Computed values

When CdSnSbP (I212121) (at 600 K) is calculated with r²SCAN+rVV10, the 50% thermal conductivity accumulation frequency is 25 1/cm and the 90% thermal conductivity accumulation frequency is 77 1/cm.
We ran r2SCAN meta-GGA on ErBi2O4Br (P4/mmm) (at 300 K) and found that its 50% thermal conductivity accumulation frequency is 58 1/cm and its 90% thermal conductivity accumulation frequency is 294 1/cm.